Simulation summary

* beta-salt of tartar (C2/c, no. 15): a fit to the RPA's screening (on r²SCAN's bands) inverse range of the screening 1.40 Å⁻¹
* MgZn2N2 (P-3m1): a fit to the RPA's screening (on r²SCAN's bands) inverse range of the screening 1.40 Å⁻¹
* TiGeO4 (I-4, no. 82): a fit to the RPA's screening (on r²SCAN's bands) inverse range of the screening 1.16 Å⁻¹
* SrBeGe2S6 (P1, no. 1): a fit to the RPA's screening (on r²SCAN's bands) inverse range of the screening 1.26 Å⁻¹
* Ra2BaI6 (I4/mmm, no. 139): a fit to the RPA's screening (on r²SCAN's bands) inverse range of the screening 1.15 Å⁻¹
* cubic dilithium sulfide: a fit to the RPA's screening (on r²SCAN's bands) inverse range of the screening 1.19 Å⁻¹